Computed values

Task: estimate the r²SCAN+rVV10+SOC result for InGa3P3Sb in P3m1.
Answer: unit cell volume 187.3 Å³ and number of atoms in the cell 8

Task: estimate the r²SCAN result for InNiMg in P6_3/mmc.
Answer: unit cell volume 100.6 Å³ and number of atoms in the cell 6

Q: What does GGA-PBE give for Ru3WTi2 in P4/mmm?
A: The volume of the conventional unit cell is 87.95 Å³ and the number of formula units Z is 1.

Task: estimate the revPBE result for ZnCu2Ni in P4/mmm.
Answer: cell volume V 48.77 Å³ and number of atoms in the cell 4

Task: estimate the GGA-PBE result for MgSb2O6 in Cmmm.
Answer: conventional cell volume 426.0 Å³ and number of formula units Z 4

Task: estimate the GGA-PBEsol result for Sn2CuPd9 in P4/mmm.
Answer: unit cell volume (12 atoms) 181.1 Å³ and volume per atom 15.09 Å³

Q: What does GGA-PBE give for L21 SnCo2Sc?
A: The volume of the unit cell (Z = 4) is 239.4 Å³.

Task: estimate the GGA-PBEsol result for MgGeSe2 in P-3m1.
Answer: unit-cell volume (4 atoms) 85.94 Å³